Computed values

Formula  Space group  Case  Theory  Result
rhombohedral ScMg2Ni7B2 (scandium magnesium nickel boride)  #166  -  r2SCAN  bulk modulus B0 152 GPa
BaAgSeF  Cmme  -  HSE06  calculated energy gap 2.98 eV
trigonal CN2Nb2W  #156  -  PBEsol  average volume per atom 10.6 Å^3/atom
cubic NaGe3 (sodium germanide)  #221  -  r2SCAN  average volume per atom 19.1 Å^3/atom
rhombohedral AsHgInTe  #160  -  PBE  ΔHf -0.18 eV/atom
rhombohedral Mn-Ir-Zn-Ga compound Mn2Ir4ZnGa  #166  -  r2SCAN with spin-orbit coupling in second variation  orbital magnetic moment of the most magnetic atom (r2SCAN) 0.062 μB
NaBi2VO6  P21  -  r2SCAN  average volume per atom 14.9 Å^3/atom
rhombohedral N2SiZn  #166  (11-20)-plane biaxial strain: -2%  PBEsol  longitudinal wave speed cL in a polycrystal 8.970 km s⁻¹; transverse sound velocity vt of the polycrystalline aggregate 4.973 km s⁻¹; θD from the mean sound velocity 815.5 K